[r2SCAN+U] rhombohedral Ti₂AsF (space group #166): cell volume (hexagonal axes) = 274.6 Å³, number of formula units Z = 3
[GGA-PBEsol] tetragonal CuZn₂AlTe₄ (space group #121): cell volume = 437.8 Å³, number of formula units Z = 2, volume per atom = 27.36 Å³